* Li₂CuSn₂ (space group I4₁/amd, No. 141): r2SCAN+rVV10 ρ × λ 16.8 10⁻¹⁶ Ω m², ρ × λ (best axis) 15.6 10⁻¹⁶ Ω m², resistivity times electron mean free path along the axis where the product is largest 19.7 10⁻¹⁶ Ω m², current spin polarization (I_maj − I_min)/(I_maj + I_min) 0.00 %